periclase (MgO), (001) surface plane, 10.4 Å film | HSE06@PBE | calculated band-gap energy 5.24 eV [measured: bulk MgO (Fm-3m): band gap = 7.7 eV (approximate)]
SrGaSnH (space group P3m1) | self-consistent phonons (a learned potential corrected by r²SCAN, on DFT's structure as the potential relaxed it when warm) | vibrational free energy F_vib at T = 300 K (SCPH, r²SCAN-corrected ML potential) 5.2 meV/atom | SCPH anharmonicity parameter σ at T = 300 K with an interatomic potential corrected to the r2SCAN level 0.34
C (space group R-3) | r²SCAN | static relative permittivity 7.2 [measured: C (diamond, Fd-3m): static permittivity = 5.6 (at MHz)]
IrK2NiO6 (space group C2/m) | r²SCAN+U | volumetric mass density 4.82 g cm⁻³ | energy above the convex hull of competing phases 61 meV/atom
K2PdS2 (space group Immm) | HSE06 | calculated E_g^dir 2.82 eV
F2ORbSc (space group P4/mmm) | HSE06 | calculated E_g^dir 5.44 eV
BaLi2Sn (space group Pmmn) | r²SCAN with spin-orbit coupling | band gap calculated with r2SCAN including spin-orbit coupling 0.00 eV | r2SCAN topological gap 0.00 eV
CeLaRu4 (space group F-43m) | r²SCAN | volumetric mass density 10.36 g cm⁻³ | crystal binding energy relative to isolated atoms 5.70 eV/atom | total density of states (TDOS) at E_F 0.62 per eV per atom
AlH2Na (space group C2/m) | r²SCAN | volumetric mass density 1.21 g cm⁻³ | energy above the convex hull of competing phases 77 meV/atom | crystal binding energy relative to isolated atoms 2.48 eV/atom
Hg2MoSe2 (space group R3m) | r²SCAN+rVV10, harmonic | r2SCAN-calculated lowest optical vibrational frequency at Γ (minus sign for imaginary modes) 16 1/cm | ω_max(Γ) (r2SCAN, no LO-TO splitting) 349 1/cm | min. cell-doubling phonon freq. (r2SCAN, imaginary as negative) 10 1/cm | frequency of the most unstable phonon mode from r2SCAN (negative, or 0 if all modes are stable) 0 1/cm | phonon cutoff frequency from r2SCAN 351 1/cm | centre of gravity of the r²SCAN vibrational density of states 137 1/cm
HfSSe (space group P21/m), sheet, 1 layer | PBE+D3(BJ) | cleavage energy E_cl 0.39 J/m^2
MoSe2, doped with 10^19.6 cm⁻³ Nb, grown at 600 °C with anion share 0 | r²SCAN | log10 of the free hole concentration p in cm⁻³ 19.25 | acceptor ionization energy 0.0840 eV | base-10 logarithm of the equilibrium solubility in cm⁻³ 20.05 | supersaturation Δμ -0.203 eV
I2KO4Sb3 (space group P1) | G0W0 from r²SCAN (with r²SCAN's spin-orbit coupling added) | calculated min. direct gap (G0W0, incl. SOC) 3.49 eV | calculated difference between the direct and fundamental band gaps (G0W0+SOC) 0.11 eV
Mo3P5 (space group P-6m2) | PBEsol | average linear CTE at 300 K from full quasi-harmonic PBEsol calculations 4.6 ppm/°C | magnitude ratio of negative to positive mode contributions to the CTE at 300 K (PBEsol) 0.0 %
half-Heusler LiMgP (space group F-43m) | HSEsol | calculated E_g^dir 3.31 eV | volumetric mass density 1.96 g cm⁻³ | energy above the convex hull of competing phases -90 meV/atom
CuK2P (space group Cmcm) | a fit to the RPA's screening (on r²SCAN's bands) | screening parameter μ 1.17 Å⁻¹